Computed values

According to r2SCAN, a (110) slab of Gd3InN (space group Pm-3m, cubic) has an E_surf of 1.2 J m-2.
At the r2SCAN level, a (110) slab of Ag2ZnGeTeS3 (space group Cm, monoclinic) shows an E_surf of 0.4 J m-2.
According to r²SCAN+SOC, the (010) surface of HfIn2 (space group Cmmm) (6.7 Å film) (remark: doubtful: it includes the strain energy of another functional's geometry) has an E_surf of 1.2 J m-2.
According to r2SCAN, the (100) surface of MnCo5Ga2 (space group I4/mmm) (4.0 Å film) has an E_surf of 1.8 J m-2.
At the r2SCAN level, a (20-1) slab of Y2CuGa2 (space group C2/m, monoclinic) (terminated by Y over YGa) shows an E_surf of 1.0 J m-2.
According to r2SCAN, a (10-11) slab of alpha-CuVO3 has an E_surf of 0.5 J m-2.
According to r²SCAN+rVV10, a (110) slab of In2Ga4S9 (space group P-4n2, tetragonal) has an E_surf of 0.3 J m-2.
According to r2SCAN, a (10-11) slab of Sr2Bi2ZnTi3O12 (space group R3, rhombohedral) has an E_surf of 0.9 J m-2.
According to r²SCAN+rVV10, a (001) slab of VRe2O9 (space group P4/ncc, tetragonal) has an E_surf of 0.3 J m-2.
According to r2SCAN, the (012) surface of ZnAlON (space group Pmc21) (remark: may be polar) has an E_surf of 1.9 J m-2.
At the r2SCAN level, a (210) slab of LaSbO4 (lanthanum orthoantimonate) (space group P21/c, monoclinic) shows an E_surf of 1.2 J m-2.
At the r2SCAN level, the (10-10) surface of BiCu18Sc17O36 (space group P-3m1) shows an E_surf of 0.8 J m-2.
According to r2SCAN, the (010) surface of ZnTiN2 (space group Pna21) has an E_surf of 1.8 J m-2.
At the r²SCAN+rVV10 level, a (001) slab of AlPS4 (aluminum thiophosphate) (space group P-42c, tetragonal) shows an E_surf of 0.1 J m-2.
According to r²SCAN+rVV10, a (10-11) slab of alpha-mercury (space group R-3m, rhombohedral) has an E_surf of 0.4 J m-2.
According to r2SCAN, a (102) slab of SrMg4Ni (space group Pmma, orthorhombic) (spin-restricted) has an E_surf of 0.7 J m-2.